Computed values

At the r2SCAN level, BGaNi4 (Immm) shows an energy above hull of 60 meV/atom, a cohesive energy of 4.88 eV/atom, a states at Fermi level of 0.58 per eV per atom, an unenhanced Sommerfeld coefficient of 8.16 mJ/(mol K²) and a density of 8.53 g/cm³.
According to r2SCAN, Pt2Zn3Ge2 (P63/mmc) has an energy above hull of 53 meV/atom, a cohesive energy of 3.71 eV/atom, a states at Fermi level of 0.25 per eV per atom, an unenhanced Sommerfeld coefficient of 4.13 mJ/(mol K²), a density of 10.5 g/cm³ and a formation energy with spin-orbit coupling of -0.341 eV/atom.
At the r2SCAN level, Ag5Ba12Pt2 (C2/m) shows an energy above hull of 51 meV/atom, a cohesive energy of 2.97 eV/atom, a states at Fermi level of 0.68 per eV per atom, an unenhanced Sommerfeld coefficient of 30.4 mJ/(mol K²), a density of 4.96 g/cm³ and a formation energy with spin-orbit coupling of -0.319 eV/atom.
At the PBEsol level, Nb3Pd (Pm-3n) shows a mean linear thermal expansion coefficient at 300 K of 6.617 10⁻⁶/K, a mean Grüneisen parameter at 300 K of 1.663, a heat capacity at constant pressure at 300 K of 99.36 J/(mol K) and an entropy at 298.15 K of 142.76 J/(mol K).